At the HSE06 level, CaCs2HfO4 (space group I-4) shows a calculated band gap of 4.84 eV.

According to PBE+D3, CuAu-ordered Ga2PAs (space group P-4m2) (+1.5% biaxial strain in the (001) plane) has a calculated band gap of 0.70 eV. In the lab, unstrained GaP0.5As0.5 (alloy, F-43m) shows a band gap of 2.05 eV.

According to an optimally tuned hybrid with spin-orbit coupling, Nb(BO3)(TeO3) (space group P21) has a calculated band gap of 5.44 eV.

At the HSE06 level, Al2H2MgO5 (space group C2/m) shows a calculated band gap of 6.96 eV.

At the r2SCAN+rVV10 level, Na8OS3 (space group Pm-3m) shows a calculated band gap of 2.68 eV.

At the LDA level, CaCd2PSb (space group P3m1) shows a calculated band gap of 0.00 eV.

According to r2SCAN, double perovskite Ca2FeMoO6 has a calculated band gap of 0.00 eV.

According to r2SCAN, GeNbSc (space group P4/nmm) has a calculated band gap of 0.00 eV.

According to PBE, O4ScTa (space group P-4m2) has a calculated band gap of 2.56 eV.

At the HSE06 level, In2S2Te3 (space group Cmc21) shows a calculated band gap of 1.37 eV.

At the HSE06 level, Mg2NbN3 (space group Cm) shows a calculated band gap of 2.39 eV.

At the HSE06@PBE level, Cd2MgS2Se (space group P3m1) (-0.8% biaxial strain parallel to (11-20)) shows a calculated band gap of 1.99 eV.

According to HSE06, Cs2I6KLu (space group Fm-3m) has a calculated band gap of 4.55 eV.

At the GLLB-SC level, MgCdZn2S4 (space group Pm) (+1.5% biaxial strain in the (001) plane) shows a calculated band gap of 3.38 eV.

According to HSE06@PBE, normal spinel Al2MgO4 (at 4.5 GPa) has a calculated band gap of 7.30 eV.

According to HSEsol, ScAlN2 (space group P3m1) has a calculated band gap of 4.34 eV.